First-principles data

## Ir3Zn2 (No. 166)
r²SCAN results
reflectivity at 450 nm: 62 %
reflectivity at 550 nm: 62 %
reflectivity at 633 nm: 64 %
reflectivity at 650 nm: 65 %

## Sc6Ni2Ga (Immm)
r²SCAN results
optical absorption per unit volume of a small spherical particle in water between 400 and 700 nm: 18 μm²/μm³
optical absorption per unit volume of a small spherical particle in water between 700 and 1350 nm: 4.9 μm²/μm³

## YNb2Al4 (I4/mmm), (301) surface
r²SCAN results
surface formation energy: 1.87 J m⁻²

## NiPtSe4 (P2/m)
HSE06 results
computed Eg: 0.00 eV

## Ga5Al2As6Sb (Cm), neutral Ga-on-Al antisite (next to 4 As), 42-atom cell
PBEsol results
remark: doubtful: it relaxed to a cell whose proportions differ from the given one's by over 8%
computed energy separation between the highest filled and lowest empty states: 0.000 eV

## BaCaNb4O12 (No. 123)
r2SCAN shifted to the HSE06 gap results
refractive index in the long-wavelength limit: 2.26
ε∞: 5.13
n at 589 nm: 2.38
long-wavelength birefringence: 0.001
optical anisotropy Δn (589 nm): 0.001
Abbe number: 14

## Sr3GeAs4 (No. 62)
r2SCAN+rVV10 results
VB1–VB2 splitting: 0.00 eV

## CaBi2HfO6 (No. 146), temperature: 300 K
r²SCAN results
median mean free path of heat-carrying phonons: 22 nm
median vg of heat-carrying phonons: 2.0 km/s
median τ of heat-carrying phonons: 8.4 ps

## Ga8O5(BO4)(BO3)3 (No. 8)
r²SCAN results
remark: signs depend on the cell's orientation
piezo coefficient d31: 0.4 pC/N
piezo coefficient d32: 0.0 pC/N
piezo coefficient d33: -0.9 pC/N
piezo coefficient d35: 3.1 pC/N

## W4Mo5 (No. 139)
r²SCAN results
average interband contribution to Im(ε) in the 800–2500 nm range: 21

## Rh4IrGa5 (No. 123)
r²SCAN results
remark: metallic, and in good metals electrons carry most of the heat
K/G: 2.88
longitudinal acoustic velocity: 5.22 km/s
transverse acoustic velocity: 2.54 km/s
mean acoustic wave velocity: 2.86 km/s
TD: 356 K
κ_min: 1.0 W m-1 K-1

## Cs2PaI6 (No. 225)
HSE06 results
computed min. direct gap: 3.16 eV